DFT results

MgHf$_{6}$In (P4/mmm) / r2SCAN / electrons per atom (filled shells, Hf 5d): 3.1 / band centre from the Fermi level (filled shells, Hf 5d): -1.48 eV / electrons per atom (filled shells, In 5s): 1.1 / band centre from the Fermi level (filled shells, In 5s): -6.50 eV / electrons per atom (filled shells, In 5p): 2.5 / band centre from the Fermi level (filled shells, In 5p): -2.67 eV
VCrP$_{2}$ (P$\bar{3}$m1) / r2SCAN / electrons per atom (filled shells, V 3d): 4.0 / band centre from the Fermi level (filled shells, V 3d): -2.28 eV / electrons per atom (filled shells, Cr 3d): 5.1 / band centre from the Fermi level (filled shells, Cr 3d): -2.57 eV / electrons per atom (filled shells, P 3p): 3.8 / band centre from the Fermi level (filled shells, P 3p): -4.02 eV
YRhIn$_{5}$ (P4/mmm) / r2SCAN / electrons per atom (filled shells, In 5p): 2.0 / band centre from the Fermi level (filled shells, In 5p): -3.39 eV
Pd15AuIn4 (P4/mmm) / r2SCAN / electrons per atom (filled shells, In 5p): 1.9 / band centre from the Fermi level (filled shells, In 5p): -3.64 eV
Y$_{4}$Pd$_{12}$In (Im$\bar{3}$m) / r2SCAN / electrons per atom (filled shells, In 5p): 2.2 / band centre from the Fermi level (filled shells, In 5p): -3.30 eV
half-Heusler TiPtSn (F-43m) / r2SCAN / electrons per atom (filled shells, Sn 5p): 3.1 / band centre from the valence band top (filled shells, Sn 5p): -2.88 eV
Pb$_{3}$(SeO$_{3}$)$_{2}$Cl$_{2}$ (C2/c) / r2SCAN / electrons per atom (filled shells, Pb 6s): 1.9 / band centre from the valence band top (filled shells, Pb 6s): -5.53 eV / electrons per atom (filled shells, Pb 6p): 0.9 / band centre from the valence band top (filled shells, Pb 6p): -3.06 eV / electrons per atom (filled shells, Se 4p): 2.1 / band centre from the valence band top (filled shells, Se 4p): -4.87 eV
CoMoPoO$_{6}$ (P2$_{1}$2$_{1}$2) / r²SCAN+U+rVV10 / electrons per atom (filled shells, Co 3d): 7.2 / band centre from the valence band top (filled shells, Co 3d): -2.44 eV / electrons per atom (filled shells, Mo 4d): 3.4 / band centre from the valence band top (filled shells, Mo 4d): -5.04 eV / electrons per atom (filled shells, Po 6p): 1.7 / band centre from the valence band top (filled shells, Po 6p): -4.80 eV
C$_{4}$H$_{4}$N$_{4}$O$_{2}$ (Pccn) / r²SCAN+rVV10 / electrons per atom (filled shells, C 2p): 2.5 / band centre from the valence band top (filled shells, C 2p): -5.83 eV / electrons per atom (filled shells, H 1s): 0.6 / band centre from the valence band top (filled shells, H 1s): -6.69 eV / electrons per atom (filled shells, O 2p): 4.4 / band centre from the valence band top (filled shells, O 2p): -3.31 eV
Ba$_{2}$AuIn$_{3}$Al$_{4}$ (P$\bar{4}$m2) / r2SCAN / electrons per atom (filled shells, Ba 5p): 5.9 / band centre from the Fermi level (filled shells, Ba 5p): -13.66 eV / electrons per atom (filled shells, Au 5d): 9.7 / band centre from the Fermi level (filled shells, Au 5d): -4.75 eV / electrons per atom (filled shells, In 5s): 1.1 / band centre from the Fermi level (filled shells, In 5s): -6.02 eV
ferropseudobrookite (iron dititanate) / r²SCAN+U / electrons per atom (filled shells, Fe 3d): 6.1 / band centre from the valence band top (filled shells, Fe 3d): -3.53 eV / electrons per atom (filled shells, Ti 3d): 1.9 / band centre from the valence band top (filled shells, Ti 3d): -4.97 eV / electrons per atom (filled shells, O 2p): 5.0 / band centre from the valence band top (filled shells, O 2p): -4.28 eV
La$_{6}$ScAg$_{5}$ (Cmmm) / r2SCAN / electrons per atom (filled shells, La 5d): 2.4 / band centre from the Fermi level (filled shells, La 5d): -1.48 eV / electrons per atom (filled shells, La 4f): 0.1 / band centre from the Fermi level (filled shells, La 4f): -1.35 eV / electrons per atom (filled shells, Sc 3d): 1.6 / band centre from the Fermi level (filled shells, Sc 3d): -0.75 eV
La$_{5}$Al$_{5}$Sn (P$\bar{6}$m2) / r2SCAN / electrons per atom (filled shells, Sn 5s): 1.4 / band centre from the Fermi level (filled shells, Sn 5s): -7.07 eV / electrons per atom (filled shells, Sn 5p): 2.9 / band centre from the Fermi level (filled shells, Sn 5p): -1.75 eV
C$_{10}$H$_{12}$N$_{2}$ (Cc) / r²SCAN+rVV10 / electrons per atom (filled shells, C 2p): 2.8 / band centre from the valence band top (filled shells, C 2p): -5.36 eV / electrons per atom (filled shells, H 1s): 0.7 / band centre from the valence band top (filled shells, H 1s): -6.07 eV / electrons per atom (filled shells, N 2p): 3.8 / band centre from the valence band top (filled shells, N 2p): -4.25 eV
Rb$_{2}$NaAlP$_{2}$ (Ibam) / r²SCAN+rVV10 / electrons per atom (filled shells, Rb 4p): 6.0 / band centre from the valence band top (filled shells, Rb 4p): -11.98 eV / electrons per atom (filled shells, Al 3p): 1.9 / electrons per atom (filled shells, P 3p): 4.5 / band centre from the valence band top (filled shells, P 3p): -1.44 eV
Ti$_{2}$CoRhSb$_{2}$ (Pm) / r2SCAN / electrons per atom (filled shells, Sb 5s): 1.5 / band centre from the valence band top (filled shells, Sb 5s): -10.16 eV / electrons per atom (filled shells, Sb 5p): 3.7 / band centre from the valence band top (filled shells, Sb 5p): -3.60 eV
Sc$_{2}$Mg$_{2}$Cu$_{3}$ (R$\bar{3}$m) / r2SCAN / electrons per atom (filled shells, Sc 3d): 2.1 / band centre from the Fermi level (filled shells, Sc 3d): -1.92 eV / electrons per atom (filled shells, Cu 3d): 9.7 / band centre from the Fermi level (filled shells, Cu 3d): -3.48 eV
LaPdZn$_{2}$Si (Imm2) / r2SCAN / electrons per atom (filled shells, Zn 3d): 9.9 / band centre from the Fermi level (filled shells, Zn 3d): -7.39 eV / electrons per atom (filled shells, Si 3p): 3.4 / band centre from the Fermi level (filled shells, Si 3p): -2.79 eV
Sc$_{4}$GaSiC$_{2}$ (P$\bar{6}$m2) / r2SCAN / electrons per atom (filled shells, Sc 3d): 1.7 / electrons per atom (filled shells, Ga 4s): 1.4 / band centre from the Fermi level (filled shells, Ga 4s): -5.34 eV / electrons per atom (filled shells, Ga 4p): 2.3 / band centre from the Fermi level (filled shells, Ga 4p): -1.49 eV / electrons per atom (filled shells, Si 3p): 2.9
CoZnAs (P4/nmm) / r2SCAN / electrons per atom (filled shells, Co 3d): 8.0 / band centre from the Fermi level (filled shells, Co 3d): -1.89 eV / electrons per atom (filled shells, Zn 3d): 10 / band centre from the Fermi level (filled shells, Zn 3d): -7.65 eV / electrons per atom (filled shells, As 4s): 1.7 / band centre from the Fermi level (filled shells, As 4s): -12.02 eV
TaFeP (Pnma) / r2SCAN / electrons per atom (filled shells, Ta 5d): 4.2 / band centre from the Fermi level (filled shells, Ta 5d): -3.65 eV / electrons per atom (filled shells, Fe 3d): 7.1 / band centre from the Fermi level (filled shells, Fe 3d): -2.14 eV / electrons per atom (filled shells, P 3p): 3.6 / band centre from the Fermi level (filled shells, P 3p): -5.99 eV
ZrSnF$_{6}$ (Cmme) / r²SCAN+rVV10 / electrons per atom (filled shells, Zr 4d): 1.5 / band centre from the valence band top (filled shells, Zr 4d): -5.03 eV / electrons per atom (filled shells, Sn 5s): 1.8 / band centre from the valence band top (filled shells, Sn 5s): -2.61 eV / electrons per atom (filled shells, Sn 5p): 0.7 / band centre from the valence band top (filled shells, Sn 5p): -4.33 eV
YCu$_{3}$V$_{4}$O$_{12}$ (C2/m) / r²SCAN+U / electrons per atom (filled shells, O 2p): 5.0 / band centre from the Fermi level (filled shells, O 2p): -4.64 eV
Li$_{2}$SnVBr$_{6}$ (R3) / r²SCAN+U+rVV10 / electrons per atom (filled shells, Sn 5s): 2.0 / band centre from the valence band top (filled shells, Sn 5s): -5.35 eV / electrons per atom (filled shells, Sn 5p): 1.4 / electrons per atom (filled shells, V 3d): 3.6 / band centre from the valence band top (filled shells, V 3d): -0.81 eV / electrons per atom (filled shells, Br 4p): 5.5
ZrFeBC (P4/nmm) / r2SCAN / electrons per atom (filled shells, Zr 4d): 2.7 / band centre from the Fermi level (filled shells, Zr 4d): -3.91 eV / electrons per atom (filled shells, Fe 3d): 6.8 / band centre from the Fermi level (filled shells, Fe 3d): -2.58 eV / electrons per atom (filled shells, B 2p): 2.7 / band centre from the Fermi level (filled shells, B 2p): -4.68 eV
C20H30Br2Th (Fmm2) / r²SCAN+rVV10 / electrons per atom (filled shells, Th 6d): 2.0 / electrons per atom (filled shells, Th 5f): 0.5 / band centre from the valence band top (filled shells, Th 5f): -1.21 eV / electrons per atom (filled shells, C 2p): 3.2 / electrons per atom (filled shells, H 1s): 0.7 / band centre from the valence band top (filled shells, H 1s): -5.05 eV
D022-TiGa$_{3}$ / r2SCAN / electrons per atom (filled shells, Ti 3d): 3.1 / band centre from the Fermi level (filled shells, Ti 3d): -1.58 eV / electrons per atom (filled shells, Ga 4s): 1.0 / band centre from the Fermi level (filled shells, Ga 4s): -6.33 eV / electrons per atom (filled shells, Ga 4p): 2.1 / band centre from the Fermi level (filled shells, Ga 4p): -3.91 eV
YMgAuGa (F$\bar{4}$3m) / r2SCAN / electrons per atom (filled shells, Y 4d): 2.5 / band centre from the Fermi level (filled shells, Y 4d): -2.72 eV / electrons per atom (filled shells, Au 5d): 9.6 / band centre from the Fermi level (filled shells, Au 5d): -5.05 eV / electrons per atom (filled shells, Ga 4s): 1.4 / band centre from the Fermi level (filled shells, Ga 4s): -6.43 eV
BaCu$_{3}$F$_{9}$ (Amm2) / r2SCAN / electrons per atom (filled shells, Ba 5p): 6.0 / band centre from the valence band top (filled shells, Ba 5p): -12.23 eV / electrons per atom (filled shells, Cu 3d): 8.9 / band centre from the valence band top (filled shells, Cu 3d): -3.01 eV / electrons per atom (filled shells, F 2p): 5.7 / band centre from the valence band top (filled shells, F 2p): -4.18 eV
Ca$_{5}$Cu$_{2}$Ir$_{2}$O$_{12}$ (P1) / r²SCAN+U / electrons per atom (filled shells, Cu 3d): 9.2 / band centre from the valence band top (filled shells, Cu 3d): -4.36 eV / electrons per atom (filled shells, Ir 5d): 6.4 / band centre from the valence band top (filled shells, Ir 5d): -4.53 eV / electrons per atom (filled shells, O 2p): 5.1 / band centre from the valence band top (filled shells, O 2p): -3.49 eV
Sr$_{6}$Pd$_{2}$Cu (C2/m) / r²SCAN+rVV10 / electrons per atom (filled shells, Pd 4d): 9.8 / band centre from the Fermi level (filled shells, Pd 4d): -2.93 eV / electrons per atom (filled shells, Cu 3d): 9.9 / band centre from the Fermi level (filled shells, Cu 3d): -3.08 eV
TlHgO (C2/m) / r²SCAN+rVV10 / electrons per atom (filled shells, Tl 6s): 1.6 / band centre from the valence band top (filled shells, Tl 6s): -4.07 eV / electrons per atom (filled shells, Tl 6p): 1.1 / band centre from the valence band top (filled shells, Tl 6p): -3.24 eV / electrons per atom (filled shells, Hg 5d): 9.8 / band centre from the valence band top (filled shells, Hg 5d): -6.92 eV